cubic Au5Hg8 (I-43m) by r2SCAN -> magnetic moment per formula unit 0.00 μB
orthorhombic Cs7SbTe2 (Cmc21) by r²SCAN+rVV10 -> magnetic moment per formula unit 0.00 μB
VO2(R) by r²SCAN+rVV10 -> magnetic moment per formula unit 1.00 μB
tetragonal LaZrSb (P4/nmm) by r²SCAN+rVV10 (remark: the magnetic order is undecided) -> magnetic moment per formula unit 0.65 μB
tetragonal Ba2LaSF5 (P4/nmm) by r2SCAN -> magnetic moment per formula unit 0.00 μB
Rb2La2S3 (R-3m) by r²SCAN+rVV10 -> magnetic moment per formula unit 0.00 μB
cubic perovskite TlNiF3 by r²SCAN+SOC (remark: not the ground state) -> magnetic moment per formula unit 2.00 μB
tetragonal K4Cu3Cl10 (I4/mmm) by r²SCAN+U -> magnetic moment per formula unit 0.00 μB
rhombohedral BaNb2O3(PO4)2 (R-3m) by r2SCAN -> magnetic moment per formula unit 0.00 μB
orthorhombic Nb7B6C3 (Cmmm) by r2SCAN -> magnetic moment per formula unit 0.00 μB
monoclinic CdZn2I5 (C2/m) by r²SCAN+rVV10 -> magnetic moment per formula unit 0.00 μB
cubic Ti5Ru3 (Im-3m) by HSE12s (remark: other calculations of this phase find no net moment) -> magnetic moment per formula unit 3.22 μB